| Formula | Space group | System | Theory | Remark | Result |
|---|---|---|---|---|---|
| SrP₂ | P2₁/c | - | HSE06+SOC | - | undoped Seebeck coefficient (900 K) -198 μV/K |
| KCO2H | Cmcm | -1% biaxial strain in the (100) plane | optPBE-vdW | doubtful | hole mass (harmonic mean over directions) 3.335 m_e |
| CdSnGe2P4 | I-4 | on the lattice of CdZnGe2P4 | TPSS | - | density of states within about 0.2 eV of the Fermi level 0.543 states/eV per atom |
| NaBa₃In | Cmcm | - | r2SCAN+rVV10 | - | energy of formation -0.24 eV per atom |
| Tl₂HgGeTe₄ | I-42m | - | r2SCAN+rVV10 | may be too low, without LO-TO splitting | highest phonon frequency 220 cm-1 |
| Cd₂Ti₄N₃ | P-3m1 | - | r2SCAN | - | bulk modulus 155 GPa |
| Ag₂AuIn | I-4m2 | - | r2SCAN | - | states at the Fermi level per eV per atom of its element (Ag 4d) 0.047; states at the Fermi level per eV per atom of its element (Au 5d) 0.075; states at the Fermi level per eV per atom of its element (In 5s) 0.13; states at the Fermi level per eV per atom of its element (In 5p) 0.46 |
| CaNbNO₂ | I4cm | - | PBEsol | doubtful | mean electron mass 0.56 electron masses |
| amorphous As29Ge28Se43 | - | - | r2SCAN+rVV10 | a learned potential made the glass | mean Born charge (As) 0.21 e; mean Born charge (Ge) 2.14 e; mean Born charge (Se) -1.51 e |
| face-centered cubic Au(111) on top of hexagonal LaGa₂(0001) | - | - | r2SCAN+rVV10 | - | work of separation 2.78 J/m²; shortest distance across 2.93 Å; contact potential 1.80 eV |
| Mg₂Rh₃In₂ | R-3m | - | r2SCAN | - | volume 17.6 Å³ per atom |
| AgMoO₂(PO₄) | P2₁/c | hydrogen interstitial (Hᵢ) | r2SCAN with HSE06 band edges | further charges may be stable | unpaired electrons (charge +1) 0.00; unpaired electrons (charge 0) 1 |